Calculated properties

1. Sc2MnInC (P4/mmm): r2SCAN interband ε2 averaged over 800–2500 nm 18
2. La6CoNiSn2 intermetallic (#139): r2SCAN interband ε2 averaged over 800–2500 nm 34
3. strontium palladium aluminum silicide (Sr3PdAl3Si2) (#189): r2SCAN interband ε2 averaged over 800–2500 nm 24
4. La6Sb3AsS2 (C2/m): r2SCAN+rVV10 interband ε2 averaged over 800–2500 nm 2.1
5. cobalt rhodium palladium arsenide (CoRhPd2As2) (#115): r2SCAN interband ε2 averaged over 800–2500 nm 31
6. Pd2PtAg5 intermetallic (#55): r2SCAN interband ε2 averaged over 800–2500 nm 32
7. yttrium rhodium antimonide (Y2Rh2Sb) (#71): r2SCAN interband ε2 averaged over 800–2500 nm 24
8. yttrium nickel rhodium arsenide (Y2Ni3RhAs4) (#115): r2SCAN interband ε2 averaged over 800–2500 nm 37
9. PtGaAl4 intermetallic (#141): r2SCAN interband ε2 averaged over 800–2500 nm 13
10. La2Rh4Ga3Al (P-4m2): r2SCAN interband ε2 averaged over 800–2500 nm 40
11. barium zinc tin germanide (BaZn2SnGe) (#107): r2SCAN interband ε2 averaged over 800–2500 nm 20
12. Sc2GeSe (#59): r2SCAN interband ε2 averaged over 800–2500 nm 17